Calculations on Ba3In2As4 (C2/c) with r2SCAN+rVV10 yield a K0 of 41 GPa.
Calculations on K2Fe2VO5(PO4) (C2/m) with r2SCAN+U yield a K0 of 42 GPa.
With r2SCAN+rVV10, we obtain for Sr2LaInSe5 (Cmc21) a K0 of 41 GPa.
Calculations on Ge2ON2 (Cc) with r2SCAN yield a K0 of 91 GPa.
Calculations on Ti2Co3Sn2 (P-4m2) with r2SCAN yield a K0 of 151 GPa.
With r2SCAN, we obtain for KHg(SCN)3 (P21/m) a K0 of 13 GPa.
With r2SCAN, we obtain for Lu3ScO6 (R-3) a K0 of 168 GPa.
Calculations on Ba2NiRhSn4 (Amm2) with r2SCAN yield a K0 of 57 GPa.